Computed values

formula, symmetry, theory, remark, result
Cu₃Sn with 3/10 of the Sn sublattice occupied by Bi, -, r2SCAN, it fails the test of stability, volume change on forming from the elements -9.59 %; heat of formation 0.0615 eV/atom; energy above competing phases 0.080 eV/atom
Cu₃Sc₃Ge₂Si, P6̄2m, r2SCAN, -, energy above hull 0.0 meV/atom; cohesive energy 4.73 eV/atom; states at Fermi level 0.15 per eV per atom; unenhanced Sommerfeld coefficient 3.24 mJ/(mol K²); density 5.81 g/cm³
HfTa2NbC4, Pmmm, PBEsol+DMFT, -, electronic heat capacity coefficient γ 6.584 mJ/(mol K²)
D019 Ir₃Mo, -, PBEsol+DMFT, -, electronic heat capacity coefficient γ 6.060 mJ/(mol K²)